Compound  Symmetry  Method  Result
hexagonal AuScO2  P63/mmc  MACE-MPA-0 (machine-learned potential)  conventional cell volume 114.0 Å³; number of atoms in the cell 8
orthorhombic Ge3Si3C2  Pmm2  N12  conventional cell volume 123.0 Å³; number of formula units Z 1
olivine-type Cd2GeO4  Pnma  DFT (PBE)  conventional cell volume 401.0 Å³; number of atoms in the cell 28
RuInO4  P21/c  MACE-MPA-0 (machine-learned potential)  conventional cell volume 145.6 Å³; number of atoms in the cell 12
monoclinic CsFeI4  P21/c  r²SCAN+U+rVV10  conventional cell volume (Z = 4) 1035 Å³
trigonal Cd2FeClBr5  P3m1  rVV10  conventional cell volume 244.9 Å³; number of formula units Z 1
triclinic V4O3(PO4)2  P-1  r²SCAN+rVV10  conventional cell volume (Z = 1) 176.1 Å³
tetragonal PtCoNi6  P4/mmm  DFT (PBE)  conventional cell volume 92.65 Å³; number of atoms in the cell 8
cubic Cd3PbTe4  P-43m  r2SCAN meta-GGA  conventional cell volume (8 atoms) 306.9 Å³; volume per atom 38.37 Å³
monoclinic Li2Ta5Os3Ir3Al2Sn3  C2  r2SCAN meta-GGA  conventional cell volume 598.7 Å³; number of atoms in the cell 36
hexagonal YMn6Sn3SiGe2  P-6m2  MACE-MPA-0 (machine-learned potential)  conventional cell volume 210.5 Å³; number of formula units Z 1
tetragonal LaSbO  P4/nmm  r2SCAN meta-GGA  conventional cell volume (Z = 2) 145.3 Å³